Simulation summary

- tetragonal Na5C2N7 [I4/mmm]: r2SCAN+rVV10 magnetic moment 0.00 μB per formula unit
- tetragonal VCdAg2Te4 [I-42m]: LDA (remark: another spin order may be lower) magnetic moment 1.00 μB per formula unit
- Cr3MnB8 [R-3m]: r2SCAN magnetic moment 0.86 μB per formula unit
- orthorhombic AuCdCsTe2 [Cccm]: r2SCANh magnetic moment 0.00 μB per formula unit